Computed values

| crystal | space group | case | theory | result |
|---|---|---|---|---|
| Sr3MgPtO6 | R-3c | at 600 K | DFT (r2SCAN) | 50% quantile of the κL-weighted phonon frequency distribution for a 100 nm grain size 80 1/cm; 90% quantile of the κL-weighted phonon frequency distribution for a 100 nm grain size 266 1/cm |
| AgCrS₂ (silver chromium disulfide) | R3m | - | r²SCAN and PBEsol+U | largest squared electromechanical coupling factor for thickness-shear vibration 1.8 %; largest effective e31 of a substrate-clamped film 0.51 C/m²; maximum harvesting FOM (e31,f)²/(ε_0ε_r) 1.3 GPa |
| CaSeO₃ (calcium selenite) | P2₁ | - | DFT (r2SCAN) | energy above the convex hull 14 meV atom⁻¹; cohesive energy Ec 4.65 eV/atom; volumetric mass density 3.31 g/cm3 |
| Ba2FeCl6 | P21/c | - | r²SCAN+U+rVV10 | 5p orbital population per Ba atom (occupied states) 6.0; Ba 5p-band center vs. VBM (occupied states) -11.54 eV; 3d orbital population per Fe atom (occupied states) 6.2; Fe 3d-band center vs. VBM (occupied states) -3.41 eV; 3p orbital population per Cl atom (occupied states) 5.7; Cl 3p-band center vs. VBM (occupied states) -2.35 eV |